First-principles data

As measured, Ru (P63/mmc) has a linear thermal expansion coefficient of 6.7 10⁻⁶/K (polycrystal, 273 to 373 K), a linear thermal expansion coefficient of 6.7 10⁻⁶/K (hcp, in the basal plane, 300 K), a linear thermal expansion coefficient of 8.8 10⁻⁶/K (hexagonal, along c, 323 K), a heat capacity of 24.1 J/(mol K) (hexagonal, 298 K) and a standard entropy of 28.53 J/(mol K) (hcp, 298 K). When hcp ruthenium metal (Ru) is calculated with DFT-LDA, the average linear CTE at 300 K is 5.589 ppm/°C, the α_⊥c(300 K) is 5.245 ppm/°C, the linear thermal expansion coefficient parallel to the c axis at 300 K is 6.276 ppm/°C, the average Grüneisen parameter at 300 K is 2.086, the isobaric heat capacity at 300 K is 23.67 J/(mol K) and the standard entropy at 298.15 K is 27.00 J/(mol K).

When Zn₄PtSc (P6/mmm) is calculated with r2SCAN meta-GGA, the distance to the convex hull is 47 meV atom⁻¹, the crystal binding energy relative to isolated atoms is 3.10 eV per atom, the DOS at the Fermi level is 0.40 per eV per atom, the bare electronic specific heat coefficient γ is 5.70 mJ/(mol K²), the density is 9.14 g/cm^3 and the E_form (SOC) is -0.490 eV per atom.

When Sc₄O₅ (I4/m) is calculated with r2SCAN, harmonic, the r2SCAN first phonon gap ω_top/ω_bottom (no gap = 1) is 1.11, the r2SCAN ZPE is 63.9 meV atom⁻¹ and the lattice vibrational entropy (r2SCAN, T = 298 K) is 152.1 J/(mol K).

We ran PBEsol+DMFT on CuGaW2O6 (R3) (+0.8% biaxial strain in the (0001) plane) and found that its γ_el is 13.78 mJ/(mol K²).